First-principles data

compound  symmetry  method  result
Fe4Os  Fmmm  r²SCAN with spin-orbit coupling, self-consistent  magnetic anisotropy constant K (r²SCAN, self-consistent) 3.45 MJ/m³; magnetocrystalline anisotropy energy (MAE) per magnetic atom from self-consistent r²SCAN calculations 0.337 meV
TaFeSi  Pnma  r²SCAN with spin-orbit coupling, self-consistent  magnetic anisotropy constant K (r²SCAN, self-consistent) 2.45 MJ/m³; magnetocrystalline anisotropy energy (MAE) per magnetic atom from self-consistent r²SCAN calculations 0.624 meV
FeCo3  P4/mmm  r²SCAN with spin-orbit coupling, self-consistent  magnetic anisotropy constant K (r²SCAN, self-consistent) -0.71 MJ/m³; magnetocrystalline anisotropy energy (MAE) per magnetic atom from self-consistent r²SCAN calculations -0.049 meV
FeCo10B3  Fm-3m  the calculation of magnetocrystalline anisotropy (cubic symmetry alone, to second order)  magnetic anisotropy constant K (r²SCAN, self-consistent) 0.00 MJ/m³; magnetocrystalline anisotropy energy (MAE) per magnetic atom from self-consistent r²SCAN calculations 0.000 meV; anisotropy field μ0H_A (self-consistent r2SCAN) 0.0 T; upper bound on the magnetic energy product calculated self-consistently with r²SCAN 0 kJ/m³; self-consistent r2SCAN magnetic hardness parameter 0.00
Fe3Pd2Pt  Cmmm  r²SCAN with spin-orbit coupling, self-consistent  magnetic anisotropy constant K (r²SCAN, self-consistent) 2.05 MJ/m³; magnetocrystalline anisotropy energy (MAE) per magnetic atom from self-consistent r²SCAN calculations 0.352 meV